- CrNi3 in Pm-3m, no. 221, in the CrIr3 lattice: MACE-MPA-0 (machine-learned potential) (remark: without LO-TO splitting) highest zone-center phonon 161 cm-1
- CNTaZr in Pmm2, no. 25: PET-OMat-S (machine-learned potential) (remark: without LO-TO splitting) highest zone-center phonon 721 cm-1